DFT results

DFT-r2SCAN run on hexagonal AgHf₄N₂S in P6̄m2, no. 187 finished: unit-cell volume (8 atoms) = 121.3 Å³
PET-OMAD-S (machine-learned potential) run on tetragonal Ge₂LaPd₂ in I4/mmm, no. 139 finished: cell volume (Z = 2) = 188.9 Å³
DFT-HSE06 run on orthorhombic Cs₄Mg₂SiSn in Amm2, no. 38 finished: unit cell volume = 728.0 Å³, number of formula units Z = 2
DFT-PBEsol run on tetragonal VO (vanadium(II) oxide) in P4/nmm, no. 129 finished: cell volume V = 34.79 Å³, number of atoms in the cell = 4